Computed values

When Te2 Zr1 [P-3m1, no. 164] is calculated with PBE+D3(BJ), the cell volume V (3 atoms) is 85.07 Å³. When diamond cubic Sn is calculated with DFT (PBE), the cell volume V (8 atoms) is 292.2 Å³ and the volume per atom is 36.52 Å³. We ran DFT (PBEsol) on Fe1 Ge1 Pb1 [Pbcm, no. 57] and found that its cell volume V (Z = 4) is 209.4 Å³ and its volume per atom is 17.45 Å³. When Fe4IrAl5 [P4/mmm] is calculated with DFT (PBEsol), the cell volume V (10 atoms) is 118.9 Å³. We ran DFT (PBEsol) on Li4 O4 W1 [I4/m, no. 87] and found that its cell volume V is 185.9 Å³, its number of atoms in the cell is 18 and its volume per atom is 10.33 Å³. We ran DFT (PBE) on Cl2 Fe1 [R-3, no. 148] and found that its cell volume V (hexagonal axes, 27 atoms) is 622.4 Å³. We ran r2SCAN meta-GGA on Sm2Hf2O7 pyrochlore and found that its cell volume V is 1185 Å³, its number of atoms in the cell is 88 and its volume per atom is 13.47 Å³. When Al1 Te1 [P-3m1, no. 164] is calculated with r²SCAN+D3(BJ), the cell volume V (Z = 2) is 125.6 Å³.